PET-MAD-S 1.6 (machine-learned potential) run on Sn2SbI [P4/mmm] finished: cell volume V (Z = 1) = 132.1 Å³
r²SCAN run on RbBiSi2O6 [C2] finished: cell volume = 342.0 Å³, number of atoms in the cell = 20
rVV10 run on YHSeS [Pm] finished: unit cell volume = 184.6 Å³, number of atoms in the cell = 8, volume per atom = 23.08 Å³
WC run on Ge3SSeTe [P3m1] finished: volume of the unit cell = 134.2 Å³, number of formula units Z = 1
PET-OMat-S (machine-learned potential) run on Nb3B2 [P4/mbm] finished: cell volume (Z = 2) = 128.8 Å³
revPBE run on L12 Ni3Fe [Pm-3m] finished: unit cell volume (4 atoms) = 45.29 Å³
SCAN run on NbMo [Cmmm] finished: volume of the unit cell = 66.24 Å³, number of atoms in the cell = 4
HSE run on Ag8Al [I4/mmm] finished: volume of the conventional unit cell = 313.1 Å³, number of formula units Z = 2
optB86b-vdW run on Co2TiSi [Fm-3m] finished: unit cell volume (16 atoms) = 186.9 Å³, volume per atom = 11.68 Å³
r²SCAN run on YLuFe2CGe2 [Cm] finished: cell volume V = 218.4 Å³, number of atoms in the cell = 14, volume per atom = 15.60 Å³
GGA-PBEsol run on antiperovskite Cr3GaN finished: cell volume (Z = 1) = 53.85 Å³, volume per atom = 10.77 Å³
GGA-PBE run on hcp metallic silver finished: cell volume (2 atoms) = 35.71 Å³
GGA-PBEsol run on La8AgCu2 [C2/m] finished: unit cell volume (Z = 2) = 628.3 Å³
HSE run on La2S2HF [P-6m2] finished: unit cell volume = 112.6 Å³, number of atoms in the cell = 6
OFR2 run on MgYAg2 [P4/mmm] finished: volume of the unit cell (4 atoms) = 81.97 Å³, volume per atom = 20.49 Å³
GGA-PBEsol run on Li2CaSiO4 [P3121] finished: volume of the unit cell = 254.6 Å³, number of formula units Z = 3
r²SCAN run on BaAg2CuTe3 [P21/m] finished: cell volume = 386.7 Å³, number of atoms in the cell = 14, volume per atom = 27.62 Å³
GGA-PBE run on CoCu [P-6m2] finished: conventional cell volume = 23.02 Å³, number of atoms in the cell = 2
EAM (force field) run on PtCu2Al3 [Fmm2] finished: volume of the conventional unit cell (Z = 4) = 353.2 Å³
r²SCAN+rVV10 run on Rb3HoSb2Te6 [C2/m] finished: unit cell volume = 882.5 Å³, number of formula units Z = 2, volume per atom = 36.77 Å³
GGA-PBEsol run on Ba2PbGe [C2] finished: volume of the unit cell = 287.9 Å³, number of formula units Z = 2
SevenNet-l3i5 (machine-learned potential) run on Sn2GeSi [P-4m2] finished: volume of the conventional unit cell = 112.1 Å³, number of formula units Z = 1
GGA-PBEsol run on FeCoAu [Pmm2] finished: volume of the conventional unit cell = 78.48 Å³, number of formula units Z = 2
MEAM (force field) run on MnFe2Co [Immm] finished: unit cell volume (Z = 2) = 92.87 Å³, volume per atom = 11.61 Å³